First-principles data

Sr3In11 in Immm was studied in r²SCAN, where its C<sub>V</sub>,m at 50 K equals 217 J/(mol K), its C<sub>V</sub>,m at 100 K equals 304 J/(mol K), its C<sub>V</sub>,m at 200 K equals 337 J/(mol K), its C<sub>V</sub>,m at 298 K equals 343 J/(mol K), its C<sub>V</sub>,m at 600 K equals 347 J/(mol K) and its C<sub>V</sub>,m at 1000 K equals 349 J/(mol K). Within r2SCAN+U+rVV10, CoRbCl<sub>3</sub> in No. 194 is found to have a C<sub>V</sub>,m at 50 K of 48.5 J/(mol K), a C<sub>V</sub>,m at 100 K of 87.0 J/(mol K), a C<sub>V</sub>,m at 200 K of 112.5 J/(mol K), a C<sub>V</sub>,m at 298 K of 119.0 J/(mol K), a C<sub>V</sub>,m at 600 K of 123.0 J/(mol K) and a C<sub>V</sub>,m at 1000 K of 124.0 J/(mol K). ZrCoBi in F-43m was studied in r²SCAN, where its C<sub>V</sub>,m at 50 K equals 20.7 J/(mol K), its C<sub>V</sub>,m at 100 K equals 48.0 J/(mol K), its C<sub>V</sub>,m at 200 K equals 66.0 J/(mol K), its C<sub>V</sub>,m at 298 K equals 70.8 J/(mol K), its C<sub>V</sub>,m at 600 K equals 73.8 J/(mol K) and its C<sub>V</sub>,m at 1000 K equals 74.4 J/(mol K). Within r²SCAN, ErNiGa2 in Cmcm is found to have a C<sub>V</sub>,m at 50 K of 32.0 J/(mol K), a C<sub>V</sub>,m at 100 K of 68.4 J/(mol K), a C<sub>V</sub>,m at 200 K of 90.0 J/(mol K), a C<sub>V</sub>,m at 298 K of 95.2 J/(mol K), a C<sub>V</sub>,m at 600 K of 98.4 J/(mol K) and a C<sub>V</sub>,m at 1000 K of 99.2 J/(mol K). Within r²SCAN, PtZnTeO<sub>6</sub> in No. 163 is found to have a C<sub>V</sub>,m at 50 K of 24.3 J/(mol K), a C<sub>V</sub>,m at 100 K of 62.1 J/(mol K), a C<sub>V</sub>,m at 200 K of 124.2 J/(mol K), a C<sub>V</sub>,m at 298 K of 162.9 J/(mol K), a C<sub>V</sub>,m at 600 K of 205.2 J/(mol K) and a C<sub>V</sub>,m at 1000 K of 216.9 J/(mol K). Within r²SCAN, CoCaBaN<sub>2</sub> in No. 12 is found to have a C<sub>V</sub>,m at 50 K of 25.5 J/(mol K), a C<sub>V</sub>,m at 100 K of 57.0 J/(mol K), a C<sub>V</sub>,m at 200 K of 91.5 J/(mol K), a C<sub>V</sub>,m at 298 K of 106.5 J/(mol K), a C<sub>V</sub>,m at 600 K of 119.5 J/(mol K) and a C<sub>V</sub>,m at 1000 K of 122.5 J/(mol K). Within r²SCAN, LiIO4 in P21/c is found to have a C<sub>V</sub>,m at 50 K of 27.6 J/(mol K), a C<sub>V</sub>,m at 100 K of 57.0 J/(mol K), a C<sub>V</sub>,m at 200 K of 93.6 J/(mol K), a C<sub>V</sub>,m at 298 K of 112.8 J/(mol K), a C<sub>V</sub>,m at 600 K of 136.8 J/(mol K) and a C<sub>V</sub>,m at 1000 K of 144.6 J/(mol K). Within r²SCAN, rutile-type PdF<sub>2</sub> in No. 136 is found to have a C<sub>V</sub>,m at 50 K of 15.0 J/(mol K), a C<sub>V</sub>,m at 100 K of 35.4 J/(mol K), a C<sub>V</sub>,m at 200 K of 57.6 J/(mol K), a C<sub>V</sub>,m at 298 K of 66.0 J/(mol K), a C<sub>V</sub>,m at 600 K of 72.3 J/(mol K) and a C<sub>V</sub>,m at 1000 K of 73.8 J/(mol K).